Simulation summary

[AMSET without the carriers' screening of phonons (r2SCAN's bands fitted to HSE06's, with spin-orbit coupling)] beta-gallium monoselenide: Seebeck coefficient with 10¹⁹ holes per cm³ at 600 K by AMSET = 313 μV/K, rate at which polar phonons scatter holes in the pure crystal at 600 K = 95.4 per ps
[r2SCAN meta-GGA] ZnTiAs₂O₆ (#8) (remark: signs depend on the cell's orientation): Pockels coefficient (r23) = -0.20 pm/V, Pockels coefficient (r31) = 0.13 pm/V, Pockels coefficient (r42) = 0.07 pm/V, Pockels coefficient (r53) = 0.07 pm/V
[r2SCAN meta-GGA] NiPt₆Sn (#123): states at the Fermi level = 0.86 per eV per atom
[r2SCAN+rVV10] Sn₃SeS₂ (#15): field gradient Vzz (Se) = -2.45 ×10²¹ V/m², field gradient's asymmetry (Se) = 0.24
[DFT (PBEsol)] B₃N₂As (#119), +0.75% [110] uniaxial strain (remark: without LO-TO splitting): highest zone-center phonon = 987 cm⁻¹
[HSE06 + SOC] Ba2GeS4 (Pnma), holes: Seebeck coefficient at 600 K (doping 1e+18 per cm³) = 670 μV/K, Seebeck coefficient at 600 K (doping 1e+19 per cm³) = 472 μV/K, Seebeck coefficient at 600 K (doping 1e+20 per cm³) = 282 μV/K, Seebeck coefficient at 600 K (doping 1e+21 per cm³) = 124 μV/K
[DFT (PBE)] Zr₂Fe₈Co₁₃B₆ (#225): volume = 10.4 Å³ per atom
[r2SCAN meta-GGA] Ca3In4Ge2 (P-62m): states at the Fermi level = 0.38 per eV per atom